Calculations on Na2Bi2US6 in C2/m with r2SCAN+rVV10 shifted to the HSE06 gap yield a refractive index n (λ → ∞) of 2.48, a clamped-ion dielectric permittivity ε(∞) of 6.17, a refractive index at 589 nm of 2.62, a birefringence Δn at long wavelengths of 0.283, a 589 nm birefringence of 0.344 and an energy at which direct absorption first reaches 1 per micrometre of 2.66 eV.
With r2SCAN+rVV10 shifted to the HSE06 gap, we obtain for C16H14N4O2 in P-1, No. 2 a refractive index n (λ → ∞) of 1.87, a clamped-ion dielectric permittivity ε(∞) of 3.51, a refractive index at 589 nm of 2.11, a birefringence Δn at long wavelengths of 0.412, a 589 nm birefringence of 0.594 and an energy at which direct absorption first reaches 1 per micrometre of 2.16 eV.
With r2SCAN+rVV10 shifted to the HSE06 gap, we obtain for Ba6TeS5 in C2/m, No. 12 a refractive index n (λ → ∞) of 2.15, a clamped-ion dielectric permittivity ε(∞) of 4.64, a refractive index at 589 nm of 2.27, a birefringence Δn at long wavelengths of 0.002, a 589 nm birefringence of 0.003 and an Abbe no. of 11.
With r2SCAN+rVV10 shifted to the HSE06 gap, we obtain for Fr2HgTe2 (francium mercury telluride) in C2/m, No. 12 a refractive index n (λ → ∞) of 2.25, a clamped-ion dielectric permittivity ε(∞) of 5.04, a refractive index at 589 nm of 2.47, a birefringence Δn at long wavelengths of 0.548, a 589 nm birefringence of 0.745 and an energy at which direct absorption first reaches 1 per micrometre of 2.56 eV.
With r2SCAN shifted to the HSE06 gap, we obtain for TlBiF4 (thallium bismuth fluoride) in P21/m, No. 11 a refractive index n (λ → ∞) of 1.91, a clamped-ion dielectric permittivity ε(∞) of 3.65, a refractive index at 589 nm of 1.96, a birefringence Δn at long wavelengths of 0.096, a 589 nm birefringence of 0.115 and an Abbe no. of 27.
Calculations on SrBaPBr in R3m, No. 160 with r2SCAN+rVV10 shifted to the HSE06 gap yield a refractive index n (λ → ∞) of 2.29, a clamped-ion dielectric permittivity ε(∞) of 5.24, a refractive index at 589 nm of 2.70, a birefringence Δn at long wavelengths of 0.024, a 589 nm birefringence of 0.211 and an energy at which direct absorption first reaches 1 per micrometre of 2.12 eV.
Calculations on C10H8AgN3O2 in P2/c, No. 13 with r2SCAN+rVV10 shifted to the HSE06 gap yield a refractive index n (λ → ∞) of 1.85, a clamped-ion dielectric permittivity ε(∞) of 3.42, a refractive index at 589 nm of 1.91, a birefringence Δn at long wavelengths of 0.276, a 589 nm birefringence of 0.318 and an energy at which direct absorption first reaches 1 per micrometre of 3.25 eV.
With r2SCAN+rVV10 shifted to the HSE06 gap, we obtain for RbTlGeS3 in C2/m a refractive index n (λ → ∞) of 2.28, a clamped-ion dielectric permittivity ε(∞) of 5.21, a refractive index at 589 nm of 2.43, a birefringence Δn at long wavelengths of 0.176, a 589 nm birefringence of 0.210 and an Abbe no. of 10.
Calculations on NaC6O2Br4 in P21/c with r2SCAN+rVV10 shifted to the HSE06 gap yield a refractive index n (λ → ∞) of 2.12, a clamped-ion dielectric permittivity ε(∞) of 4.50, a refractive index at 589 nm of 1.98, a birefringence Δn at long wavelengths of 0.252, a 589 nm birefringence of 1.134 and an energy at which direct absorption first reaches 1 per micrometre of 1.33 eV.
Calculations on NaTl3F6 in Fm-3m with r2SCAN shifted to the HSE06 gap yield a refractive index n (λ → ∞) of 1.75, a clamped-ion dielectric permittivity ε(∞) of 3.05, a refractive index at 589 nm of 1.78, an Abbe no. of 31, an energy at which direct absorption first reaches 1 per micrometre of 4.87 eV and a calculated absorption onset relative to the band gap of 0.00 eV.
Calculations on Tl3LaTb2Te6 (thallium lanthanum terbium telluride) in C2/m, No. 12 with r2SCAN+rVV10 shifted to the HSE06 gap yield a refractive index n (λ → ∞) of 2.95, a clamped-ion dielectric permittivity ε(∞) of 8.70, a refractive index at 589 nm of 3.40, a birefringence Δn at long wavelengths of 0.042, a 589 nm birefringence of 0.036 and an energy at which direct absorption first reaches 1 per micrometre of 2.38 eV.
Calculations on LiCu2UCl8 in P-1 with r2SCAN+U shifted to the HSE06 gap yield a refractive index n (λ → ∞) of 1.94, a clamped-ion dielectric permittivity ε(∞) of 3.75, a refractive index at 589 nm of 1.67, a birefringence Δn at long wavelengths of 0.188, a 589 nm birefringence of 0.135 and an energy at which direct absorption first reaches 1 per micrometre of 1.58 eV.
Calculations on Cs2PbCdF6 (cesium lead cadmium fluoride) in Fm-3m, No. 225 with r2SCAN shifted to the HSE06 gap yield a refractive index n (λ → ∞) of 1.63, a clamped-ion dielectric permittivity ε(∞) of 2.66, a refractive index at 589 nm of 1.65, an Abbe no. of 42, an energy at which direct absorption first reaches 1 per micrometre of 5.98 eV and a calculated absorption onset relative to the band gap of 0.76 eV.
Calculations on NbMgLaBaO6 in F-43m, No. 216 with r2SCAN shifted to the HSE06 gap yield a refractive index n (λ → ∞) of 2.10, a clamped-ion dielectric permittivity ε(∞) of 4.42, a refractive index at 589 nm of 2.15, an Abbe no. of 31, an energy at which direct absorption first reaches 1 per micrometre of 4.99 eV and a calculated absorption onset relative to the band gap of 0.22 eV.
Calculations on Ba2LaMoO6 (barium lanthanum molybdenum oxide) in C2/m, No. 12 with r2SCAN+U shifted to the HSE06 gap yield a refractive index n (λ → ∞) of 2.20, a clamped-ion dielectric permittivity ε(∞) of 4.83, a refractive index at 589 nm of 2.27, a birefringence Δn at long wavelengths of 0.059, a 589 nm birefringence of 0.057 and an energy at which direct absorption first reaches 1 per micrometre of 3.09 eV.
With r2SCAN+rVV10 shifted to the HSE06 gap, we obtain for AgBiSBr2 in Cmcm a refractive index n (λ → ∞) of 2.73, a clamped-ion dielectric permittivity ε(∞) of 7.44, a refractive index at 589 nm of 3.06, a birefringence Δn at long wavelengths of 0.117, a 589 nm birefringence of 0.163 and an energy at which direct absorption first reaches 1 per micrometre of 1.99 eV.